Calculated properties

[DFT (PBEsol)] trigonal Zn₂AuY₃ (P3̄m1): volume of the conventional unit cell = 132.0 Å³, number of atoms in the cell = 6, volume per atom = 22.00 Å³